| Formula | Symmetry | Method | Net magnetic moment [μB per atom] |
|---|---|---|---|
| intermetallic Co9Al | No. 83 | DFT-r2SCAN | 1.66 |
| Co3Ga2Sn2 | C2/m | HISS | 0.46 |